DFT results

Task: estimate the r²SCAN result for the (0001) facet of beta-Zr$_2$N$_2$S (half a plane of S termination above Zr, from the bulk band edges).
Answer: surface electron affinity 5.4 eV

Task: estimate the HSE06 result for the (10-11) surface of CsNiI3 in P63/mmc (ending in Cs (out of CsI) over 2 I, Ni, 2 I, CsI and Ni, from the bulk band edges).
Answer: surface electron affinity 2.6 eV

Q: What does r2SCAN+rVV10 give for the (31$\bar{2}$) facet of Sr$_5$SeS$_4$ in C2/m (Sr$_5$SeS$_4$ termination above Sr$_5$SeS$_4$, from the bulk band edges)?
A: The surface electron affinity is 2.1 eV.

Q: What does HSE06 give for the (110) surface of YSc2In2N5 in I4/mmm (4.6 Å film)?
A: The surface electron affinity is 3.2 eV.